Ni2AuIn (P4/mmm, tetragonal) / DFT-PBEsol / volume of the unit cell 56.59 Å³ / number of atoms in the cell 4 / volume per atom 14.15 Å³
NaPbNdIrO6 (P2_1, monoclinic) / DFT-r2SCAN / volume of the unit cell 266.0 Å³ / number of formula units Z 2